Compound, Space group, Method, Net moment [μB/atom]
In2Ti9N8, P-3m1, DFT (r2SCAN), 0.00